DFT results

Q: What does PBEsol give for SrNiSnN [P4/nmm]?
A: The VRH shear modulus G is 29.83 GPa, the E_Hill is 80.72 GPa, the elastic constant C11 is 123.0 GPa, the elastic constant C12 is 65.93 GPa, the elastic constant C13 is 67.76 GPa and the elastic constant C33 is 190.6 GPa.

Q: What does PBEsol give for AuIn2SbTe2 [I-4m2]?
A: The VRH shear modulus G is 16.28 GPa, the E_Hill is 43.80 GPa, the elastic constant C11 is 72.46 GPa, the elastic constant C12 is 29.11 GPa, the elastic constant C13 is 40.54 GPa and the elastic constant C33 is 59.84 GPa.

Q: What does PET-OMat-S (machine-learned potential) give for BAl2PSb2 [Imm2]?
A: The VRH shear modulus G is 36.62 GPa, the E_Hill is 92.91 GPa, the ω_max(Γ) of the simulation cell is 535.1 cm⁻¹, the Poisson's ratio (Voigt–Reuss–Hill average) is 0.269, the empirically estimated Vickers hardness is 5.530 GPa and the longitudinal wave speed cL in a polycrystal is 5.295 km s⁻¹.

Q: What does PET-OMat-S (machine-learned potential) give for Y4Ti4Ga3Ge [I4mm]?
A: The VRH shear modulus G is 36.93 GPa, the E_Hill is 94.73 GPa, the elastic constant C11 is 147.5 GPa, the elastic constant C12 is 31.28 GPa, the elastic constant C13 is 44.48 GPa and the elastic constant C33 is 119.4 GPa.